With DFT-HSE06, we obtain for interstitial Cu in amorphous ZnSnO3 (mean over sites) (remark: this method failed its lab check; a learned potential made the glass; only 1 of 6 sites gave a value) an effective Hubbard correlation energy U of the defect in the +1 charge state of 0.92 eV and an effective Hubbard correlation energy U of the defect in the 0 charge state of -0.41 eV.